Simulation summary

At the r2SCAN meta-GGA level, Y3Mg3PdCuZn (P-6) shows a zz component of the Pd electric-field-gradient tensor in its principal axis system of 9.41 ×10²¹ V/m², a η of the EFG at Pd of 0.00, an unsigned quadrupole coupling constant (QCC) of Pd of 150 MHz, a highest-frequency Pd NQR line of 45.1 MHz, a zz component of the Cu electric-field-gradient tensor in its principal axis system of 0.93 ×10²¹ V/m² and a η of the EFG at Cu of 0.00.
At the HSE06 hybrid DFT level, SrB2O3(OH)2 (Cm) shows a calculated energy gap of 5.86 eV.
At the r²SCAN+rVV10 level, TlAg2RuCl6 (R-3) shows an energy separation to the next valence band of the same spin of 0.06 eV.
According to r2SCAN meta-GGA, WAl (P4/mmm) has a density ρ of 11.47 g/cm^3, an average nearest-neighbor distance of 2.702 Å, a lattice parameter a of 2.702 Å, a unit-cell parameter c of 4.181 Å and a mean distance between the tungsten site and the 12 closest atoms of 2.789 Å.
According to r2SCAN meta-GGA, YFe10Ge2 (I4/mmm) has a net spin moment of 2.04 μB per atom.
At the r²SCAN+rVV10 level, CsCaPS4 (P21/m) shows a DOS effective mass md* of the conduction band of 0.84 mₑ, an effective conduction band density of states (300 K) of 1.9e+19 cm^-3, an E_CB2 − E_CB1 of 0.19 eV, a mh* of 1.7 mₑ, a hole density-of-states effective mass of 4.6 mₑ and an effective DOS Nv (T = 300 K) of 2.5e+20 cm^-3.
At the r2SCAN meta-GGA level, YCu2GaAl (Imm2) shows a free-carrier plasma frequency of 5.81 eV, a root mean square (RMS) electron velocity on the Fermi surface of 6.77 ×10⁵ m/s, a product of electrical resistivity ρ and carrier mean free path λ of 10.4 ×10⁻¹⁶ Ω m², a minimum plasma frequency of 5.48 eV, a largest principal value of ωp of 6.16 eV and a best-axis ρλ of 8.99 ×10⁻¹⁶ Ω m².
At the r2SCAN meta-GGA level, Ba3Ge6O9N4 (P3) shows a refractive index for light polarized perpendicular to the c axis of 1.871 and a refractive index for polarisation parallel to the c-axis of 1.837.
According to B3LYP, Ca26ThC27Se9 (P-6m2) has a calculated energy gap of 1.24 eV.
At the r²SCAN+rVV10 level, Cs4CdSb2 (R-3m) shows a nearest-neighbour Cd–Sb distance of 2.65 Å and a nearest-neighbour Cs–Sb distance of 3.79 Å.
According to r2SCAN meta-GGA, Ba2MgIr4Si4 (Cmcm) has a zz component of the Ba electric-field-gradient tensor in its principal axis system of 12.3 ×10²¹ V/m², a η of the EFG at Ba of 0.21, an unsigned quadrupole coupling constant (QCC) of Ba of 70.1 MHz, a highest-frequency Ba NQR line of 35.3 MHz, a zz component of the Mg electric-field-gradient tensor in its principal axis system of -3.26 ×10²¹ V/m² and a η of the EFG at Mg of 0.26.
According to r²SCAN with HSE06 band edges, B on C's site in Mg2C (Fm-3m) (in the growth that favours it most) has an energy of formation for net charge +2 with the electron chemical potential at the VBM of 1.42 eV, an energy of formation for net charge +1 with the electron chemical potential at the VBM of 1.45 eV, an energy of formation for net charge 0 with the electron chemical potential at the VBM of 1.82 eV and an energy of formation for net charge -1 with the electron chemical potential at the VBM of 2.57 eV.
According to DFT-LDA, KGeVCl6 (P312) (remark: doubtful: it includes the strain energy of another functional's geometry) has a formation energy per atom of -1.41 eV/atom.
At the DFT (PBEsol) level, CaLa2Zn (P4/mmm) (under biaxial strain of +0.8% in the (100) plane) shows a frequency of the lowest Γ-point optical mode (negative values denote imaginary frequencies) of 74.14 1/cm.
According to r2SCAN meta-GGA, RuCo2Al3 (P4/mmm) has a lattice parameter a of 2.889 Å, a unit-cell parameter c of 8.620 Å, a density ρ of 6.920 g/cm^3 and an average nearest-neighbor distance of 2.487 Å.
According to r²SCAN+rVV10, C6H11NO2 (P21/c) has a zz component of the N electric-field-gradient tensor in its principal axis system of -6.56 ×10²¹ V/m², a η of the EFG at N of 0.26, an unsigned quadrupole coupling constant (QCC) of N of 3.24 MHz and a highest-frequency N NQR line of 2.64 MHz.
At the rev-vdW-DF2 level, Ge2Sb2Se5 (P3m1) shows a calculated energy gap of 0.00 eV.
At the r²SCAN+rVV10 level, Ag5Te6 (C2/m) shows a visible transmittance T_vis at a film thickness of 10 nm of 62 %, an energy width ΔE of the hyperbolic window of 0.00 eV and an average interband ε₂ between 800 and 2500 nm of 47.
At the r2SCAN meta-GGA level, CaSnRuO6 (P-31c) shows an average phonon frequency of the Ca atoms of 189 1/cm, an average phonon frequency of the Sn atoms of 178 1/cm, an average phonon frequency of the Ru atoms of 253 1/cm and an average phonon frequency of the O atoms of 419 1/cm.
At the r²SCAN with HSE06 band edges level, a silicon atom occupying a boron lattice site in Cu2AlBS4 (I-4) shows a (−/+) thermodynamic transition level above the valence band edge of 2.40 eV and a (−/+) thermodynamic transition level below the conduction band edge of 0.61 eV.
According to r²SCAN + SOC, Sc3CoNi8 (R3m) has an orbital magnetic moment of cobalt with spins along c of 0.080 μB and a Co orbital moment for magnetization along the a axis of 0.079 μB.
At the r2SCAN meta-GGA level, CuAl2O4 (I41/amd) shows a second-order elastic constant C11 of 362 GPa, a second-order elastic constant C12 of 145 GPa, a second-order elastic constant C13 of 156 GPa, a second-order elastic constant C33 of 238 GPa, a second-order elastic constant C44 of 100 GPa and a second-order elastic constant C66 of 90.9 GPa.
At the r²SCAN+U level, CsPbNiF6 (P312) shows a DOS effective mass md* of the conduction band of 3.3 mₑ, an effective conduction band density of states (300 K) of 1.5e+20 cm^-3, a separation between the lowest conduction band and the next one of the same spin of 3.70 eV, a mh* of 7.7 mₑ, a hole density-of-states effective mass of 11 mₑ and an effective DOS Nv (T = 300 K) of 8.8e+20 cm^-3.
At the r2SCAN meta-GGA level, ScZrCo2 (Fm-3m) shows an ε″ (interband, 0.5 eV) of 25, an ε″ (interband, 0.75 eV) of 11, an ε″ (interband, 1 eV) of 5.9, an ε″ (interband, 1.25 eV) of 9.5, an ε″ (interband, 1.5 eV) of 14 and an ε″ (interband, 2 eV) of 16.
At the r2SCAN meta-GGA level, a Sr3Pt2O7(100) slab (Cmc21) shows a surface energy γ of 0.65 J/m².
At the r2SCAN meta-GGA level, LaRu2SiN (Cmcm) shows an elastic shear modulus of 79 GPa and a modulus of elasticity of 208 GPa.
At the r2SCAN meta-GGA level, a Cs2PtH6(111) slab (Fm-3m) (top layer Cs, then 3 H, from the bulk band edges) shows a surface ionization potential of 5.08 eV.
At the r2SCAN meta-GGA level, NaBa3IrO6 (R-3c) shows a bulk/shear modulus ratio of 2.12, a longitudinal wave velocity of 4.74 km/s, a transverse sound velocity of 2.55 km/s, an average sound velocity of 2.85 km/s, a T_Debye of 336 K and a κL,min of 0.86 W/mK.
At the DFT (PBEsol) level, a Cr2Mn(10-10) slab (P-3m1) (film thickness 10.2 Å) shows a surface energy γ of 3.52 J/m².
According to DFT (PBEsol), Mg3HfNi4 (P4/mmm) has an electronic DOS in a window of about ±0.2 eV centered on the Fermi energy of 0.671 states/eV per atom.
At the r2SCAN meta-GGA level, Ba(AsF6)F (P-1) shows a Ba root mean square displacement (1D RMSD) at 0 K of 0.041 Å, an As root mean square displacement (1D RMSD) at 0 K of 0.041 Å and a F root mean square displacement (1D RMSD) at 0 K of 0.069 Å.
According to r2SCAN meta-GGA, a neutral vacancy on the tellurium sublattice in TiPd9Te2 (P4/mmm) (supercell of 24 atoms) has an electronic DOS in a window of about ±0.4 eV centered on the Fermi energy of 0.775 states/eV per atom.